Simulation summary

## orthorhombic cesium vanadium oxide (Cs2V4O11) [Pmm2]
DFT (r2SCAN) results
volume of the conventional unit cell: 294.1 Å³
number of formula units Z: 1

## monoclinic yttrium palladium silicide (Y2PdSi) [P21/m]
MACE-MPA-0 (machine-learned potential) results
cell volume V (8 atoms): 181.1 Å³

## rhombohedral Hf3CN [R3m]
DFT-LDA results
cell volume V (hexagonal axes): 206.3 Å³
number of formula units Z: 3
volume per atom: 13.75 Å³

## rhombohedral vanadium gallium carbide (V2GaC) [R3m]
DFT (PBEsol) results
unit cell volume (hexagonal axes): 138.7 Å³
number of formula units Z: 3
volume per atom: 11.56 Å³